{"compound": "Al2MnCa2Si3O13", "space_group": "P2_1/m, no. 11", "method": "r²SCAN+U shifted to the HSE06 gap", "theoretical optical absorption onset relative to Eg [eV]": 0.03, "optical absorption edge at 10 μm⁻¹ (direct transitions only) [eV]": 4.33, "α at 589 nm (direct transitions only) [per μm]": 0.15, "η_max of an ideal 0.5 μm thick solar cell (direct transitions only) [%]": 14.2}